Simulation summary

Compound; Symmetry; Case; Method; Remark; Result
C4H10K2O12P4Zn2; P-1, No. 2; -; r²SCAN+rVV10; -; "electron mass (at 21° from the normal to the bc plane) 0.60 m_e; electron mass (at 17° from [11−1]) 0.77 m_e; electron mass (at 14° from [011]) 0.84 m_e"
V6Ge2B; P-62m; -; r²SCAN; -; states at the Fermi level 0.58 per eV per atom
HfTa2Ga2; P4/mbm; -; r²SCAN; -; "mean Bader charge (Hf) 1.20 e; mean Bader charge (Ta) 0.51 e; mean Bader charge (Ga) -1.11 e"
Sr4Bi2S; Cmce, No. 64; -; HSE06+SOC; -; "undoped Seebeck coefficient (300 K) -566 μV/K; undoped Seebeck coefficient (600 K) -362 μV/K; undoped Seebeck coefficient (900 K) -271 μV/K"
F-43m ZnSe(110) on R-3c InF3(01-12); -; -; r²SCAN+rVV10; -; "work of separation 0.65 J/m²; shortest distance across 1.95 Å; interface dipole 0.06 eV"
CaAg2GaGe; I4mm, No. 107; constrained to the SrAg2GaGe lattice; MACE-MPA-0 (machine-learned potential); without LO-TO splitting; highest zone-center phonon 178 cm-1
Ca3MoN4; Pmn2_1, No. 31; temperature: 300; HSE; -; "lattice thermal conductivity in its best direction at 300 K by the Boltzmann equation in HSE06 12.45 W/(m K); mean lattice thermal conductivity with one isotope of each element at 300 K by the Boltzmann equation in HSE06 9.90 W/(m K); share of the heat-carrying phonons' scattering that is by four-phonon collisions at 300 K by the Boltzmann equation in HSE06 4.5 %; free path beyond which half of the heat is carried at 300 K by the Boltzmann equation in HSE06 52.0 nm; lattice thermal conductivity along a at 300 K by the Boltzmann equation in HSE06 9.70 W/(m K); lattice thermal conductivity along b at 300 K by the Boltzmann equation in HSE06 7.16 W/(m K)"
Mg4Pd5Bi4; R3m; -; r²SCAN; -; "colour CIELAB (L*) 68; colour CIELAB (a*) -1; colour CIELAB (b*) -12; colour CIELAB (C*) 12"